First-principles data

Task: estimate the MACE-MPA-0 (machine-learned potential) result for As₄BeHgSn₂ (space group I4̄2m, No. 121).
Answer: volume of the unit cell 412.6 Å³, number of formula units Z 2 and volume per atom 25.79 Å³

Q: What does DFT (r2SCAN) give for Ir2BeGa (space group Fm-3m)?
A: The cell volume V is 198.7 Å³ and the number of formula units Z is 4.

Q: What does hybrid DFT (HSE06) give for CsLuO₂ (space group P6₃/mmc, No. 194)?
A: The unit cell volume (8 atoms) is 141.8 Å³.

Task: estimate the PET-MAD-S 1.6 (machine-learned potential) result for GaSe₂Y₃ (space group C2/m, No. 12).
Answer: cell volume 299.7 Å³, number of formula units Z 2 and volume per atom 24.98 Å³

Task: estimate the PET-OMat-S (machine-learned potential) result for AgBaBr₆CaNa (space group R3, No. 146).
Answer: cell volume V (hexagonal axes) 1022 Å³, number of atoms in the cell 30 and volume per atom 34.07 Å³

Task: estimate the PET-OMat-S (machine-learned potential) result for ordered CuS₀.₅Se₀.₅ (space group R3̄m, No. 166).
Answer: conventional cell volume (hexagonal axes, 12 atoms) 187.1 Å³ and volume per atom 15.59 Å³

Task: estimate the WC result for HfZrPd4 (space group Cmmm).
Answer: unit-cell volume 199.6 Å³ and number of formula units Z 2

Q: What does DFT-PBEsol give for ordered Mg₀.₄Zn₀.₆S₀.₈Se₀.₂ (space group I4̄m2, No. 119)?
A: The cell volume V is 422.3 Å³ and the number of atoms in the cell is 20.